crystal	symmetry	method	result
LuInV2O8	I-4m2	PBEsol+U	cell volume V 303.0 Å³; number of atoms in the cell 24
cubic SiSn7	P-43m, #215	PET-OMAD-S (machine-learned potential)	unit cell volume 261.2 Å³; number of formula units Z 1; volume per atom 32.65 Å³
orthorhombic AsIn3Sb2	Imm2, #44	r²SCAN	volume of the unit cell 394.7 Å³; number of formula units Z 2
orthorhombic ordered Ge0.5Si0.5O2	C222_1, #20	r²SCAN	conventional cell volume (24 atoms) 344.0 Å³
cubic xenon	Im-3m, #229	CHGNet 0.3.0+D3(BJ) (machine-learned potential)	volume of the conventional unit cell (2 atoms) 140.5 Å³
trigonal Cl6GaIn	P312, #149	r²SCAN+rVV10	unit cell volume 198.2 Å³; number of formula units Z 1
tetragonal C6Mo5Zr	P4/mmm, #123	r²SCAN	unit cell volume 129.0 Å³; number of formula units Z 1; volume per atom 10.75 Å³
LaPtSiN	P4/nmm	r²SCAN+SOC	volume of the conventional unit cell 133.8 Å³; number of atoms in the cell 8